Calculations on FeCo3O8 [Cc] with r²SCAN+U yield an energy above hull (E_hull) of 206 meV per atom and a ρ_calc of 5.09 g cm⁻³.
Calculations on MgAlIrS4 [Imma] with r2SCAN yield a shear modulus of 44 GPa and an E-modulus of 116 GPa.
Calculations on CaV2O5 [Pmmn] with r²SCAN+U yield an elastic stiffness C11 of 181 GPa, an elastic stiffness C12 of 95.1 GPa, an elastic stiffness C13 of 52.6 GPa, an elastic stiffness C22 of 180 GPa, an elastic stiffness C23 of 35.9 GPa and an elastic stiffness C33 of 82.3 GPa.
Calculations on Sr2(CO3)2Cl [C2/m] with HSE06 yield a calculated band gap in one spin channel of 7.41 eV.